[PBEsol+DMFT] Y₂FeGa₆(111) (Fm-3m), 9.9 Å film: coefficient of the T-linear term in the electronic heat capacity = 49.392 mJ/(mol K²)
[PBEsol+DMFT] SrRuP (P4/nmm), -1.6% biaxial strain in the (001) plane: coefficient of the T-linear term in the electronic heat capacity = 4.206 mJ/(mol K²)
[PBEsol+DMFT] Pd₈Ag(100) (I4/mmm), 8.3 Å film: coefficient of the T-linear term in the electronic heat capacity = 48.879 mJ/(mol K²)
[PBEsol+DMFT] Cr₅Mn, (100) film, about 13 Å thick ({100} on the underlying cubic axes): coefficient of the T-linear term in the electronic heat capacity = 48.018 mJ/(mol K²)
[PBEsol+DMFT] CaNi₂GeSi (P4/nmm): coefficient of the T-linear term in the electronic heat capacity = 6.470 mJ/(mol K²)
[PBEsol+DMFT] MnAl₆Ge₂ (P-62m): coefficient of the T-linear term in the electronic heat capacity = 14.427 mJ/(mol K²)
[PBEsol+DMFT] PdNi₄Ag (F-43m), on the lattice of PdCu4Ag: coefficient of the T-linear term in the electronic heat capacity = 213.30 mJ/(mol K²)
[PBEsol+DMFT] Rh2Pt3 (I4/mmm): coefficient of the T-linear term in the electronic heat capacity = 24.550 mJ/(mol K²)
[PBEsol+DMFT] CoIr₆Al (P4/mmm): coefficient of the T-linear term in the electronic heat capacity = 17.928 mJ/(mol K²)
[PBEsol+DMFT] ordered NiGa₀.₅Al₀.₅ (P6₃/mmc): coefficient of the T-linear term in the electronic heat capacity = 2.460 mJ/(mol K²)
[PBEsol+DMFT] Fe₇Cu (Fm-3m): coefficient of the T-linear term in the electronic heat capacity = 246.00 mJ/(mol K²)
[PBEsol+DMFT] CoPdSi (P4/nmm): coefficient of the T-linear term in the electronic heat capacity = 7.119 mJ/(mol K²)
[PBEsol+DMFT] BaSrCu₃O₅ (Amm2): coefficient of the T-linear term in the electronic heat capacity = 11.04 mJ/(mol K²)
[PBEsol+DMFT] VRhSb (F-43m): coefficient of the T-linear term in the electronic heat capacity = 27.999 mJ/(mol K²)
[PBEsol+DMFT] Ni₂Co₇ (Immm), -1% biaxial strain in the (100) plane: coefficient of the T-linear term in the electronic heat capacity = 117.18 mJ/(mol K²)
[PBEsol+DMFT] TiSn₂Te₆ (P-31m): coefficient of the T-linear term in the electronic heat capacity = 18.927 mJ/(mol K²)
[PBEsol+DMFT] Ni₇Ag (Fm-3m): coefficient of the T-linear term in the electronic heat capacity = 172.88 mJ/(mol K²)
[PBEsol+DMFT] Fe₂B (I4/mcm): coefficient of the T-linear term in the electronic heat capacity = 35.49 mJ/(mol K²); vs measured: Sommerfeld coefficient = 10.641 mJ/(mol K²)
[PBEsol+DMFT] Pd₈CuSi₂ (Immm): coefficient of the T-linear term in the electronic heat capacity = 9.36 mJ/(mol K²)
[PBEsol+DMFT] CuO₂F (C222₁), -2% biaxial strain in the (001) plane: coefficient of the T-linear term in the electronic heat capacity = 2.432 mJ/(mol K²)
[PBEsol+DMFT] ordered Ta₀.₅Nb₀.₅O₂ (R3m): coefficient of the T-linear term in the electronic heat capacity = 5.796 mJ/(mol K²)
[PBEsol+DMFT] RuAu3 (P-6m2): coefficient of the T-linear term in the electronic heat capacity = 21.492 mJ/(mol K²)
[PBEsol+DMFT] MoSe₃ (P6₃22) (remark: doubtful: the cell's symmetry or starting geometry may have kept it from a lower structure): coefficient of the T-linear term in the electronic heat capacity = 5.340 mJ/(mol K²)
[PBEsol+DMFT] Ti₂ZnAl (P4/mmm): coefficient of the T-linear term in the electronic heat capacity = 13.268 mJ/(mol K²)